Computed values

[r²SCAN] LaGa3(BO3)4 (R32), at 600 K: cubic anharmonic force as a percentage of the harmonic force at classical thermal displacements = 18, percentage contribution of four-phonon processes to the scattering of heat-carrying phonons = 24, Wigner coherence term as a percentage of total κL = 28
[r²SCAN] a-Si19.8Al18.3O52.1N9.9 (remark: a learned potential made the glass): dielectric constant κ (static) = 6.985
[MACE-MPA-0 (machine-learned potential)] ScInAl2N4 (P2/m): bulk modulus B0 = 212 GPa
[r²SCAN] Al3As2P (Imm2): lowest zone-centre optic mode frequency (negative when imaginary) = 104.0 cm-1